ZnCdHg2S3Se in Pm, monoclinic by HSE06 -> unit cell volume 200.3 Å³, number of formula units Z 1